Simulation summary

rhombohedral Ca2 Mg1 Mo1 O6 [R3]
functional: r²SCAN
magnetization M: 0.00 μ_B/atom

orthorhombic Cs3 Pd1 Sb1 [Cmcm]
functional: r2SCAN+rVV10
magnetization M: 0.07 μ_B/atom

SrTa2N2 [P-3m1]
functional: r²SCAN
magnetization M: 0.00 μ_B/atom

LiMnBr3 [R3c]
functional: r2SCAN+U+rVV10
magnetization M: 0.00 μ_B/atom

Sc2SbCl2 [P-3m1]
functional: r2SCAN+rVV10
magnetization M: 0.00 μ_B/atom

triclinic Co1 O6 Ru1 Sr2 [P1]
functional: r²SCAN
magnetization M: 0.00 μ_B/atom

cubic Ca1 F6 Sn1 [Fm3̄m]
functional: r2SCAN+U
magnetization M: 0.00 μ_B/atom

monoclinic Fe2 Mn3 Ni20 Sc5 [C2]
functional: r²SCAN
magnetization M: 0.87 μ_B/atom

Te2SO7 [Pmn21]
functional: r2SCAN+D4
magnetization M: 0.00 μ_B/atom

cubic Fe3 Rh1 Ti4 [Im3̄m]
functional: GGA-PBE
magnetization M: 0.06 μ_B/atom

trigonal Bi2 O6 U1 [P3̄m1]
functional: r2SCAN+rVV10
magnetization M: 0.00 μ_B/atom

anti-Ruddlesden-Popper Ba4Sb2O [I4/mmm]
functional: r2SCAN+rVV10
magnetization M: 0.00 μ_B/atom

ThMn12-type ZrFe₁₂ [I4/mmm]
functional: r²SCAN
magnetization M: 2.31 μ_B/atom

rhombohedral Co1 N2 W1 [R3m]
functional: r²SCAN
magnetization M: 0.00 μ_B/atom

NiFeAlO4 [Imma]
functional: GGA-PBE
magnetization M: 0.43 μ_B/atom
lab value: NiFeAlO4 (Fd-3m): saturation moment per atom = 0.0914 μB (annealed, extrapolated to 0 K)

ZrCuSiAs [P4/nmm]
functional: r²SCAN
magnetization M: 0.00 μ_B/atom

monoclinic In2 O5 Ti1 [C2/m]
functional: optB86b-vdW
magnetization M: 0.00 μ_B/atom

orthorhombic Bi1 Ir1 Te1 [Pmn2₁]
functional: r²SCAN
magnetization M: 0.00 μ_B/atom

trigonal La1 O2 Tl1 [P3̄m1]
functional: r2SCAN+rVV10
magnetization M: 0.00 μ_B/atom

rhombohedral I6 Pb1 Pt1 [R3̄]
functional: optB86b-vdW
magnetization M: 0.00 μ_B/atom

orthorhombic Cu1 Ga2 Y1 Zr2 [Cmcm]
functional: r²SCAN
magnetization M: 0.00 μ_B/atom

tetragonal Mn1 O4 Sb2 [P4₂/mbc]
functional: r²SCAN
magnetization M: 0.00 μ_B/atom

monoclinic Mn8 O21 Sr8 [P2/m]
functional: r2SCANh
magnetization M: 0.00 μ_B/atom

trigonal Ac2 O3 [P3̄m1]
functional: r²SCAN
magnetization M: 0.00 μ_B/atom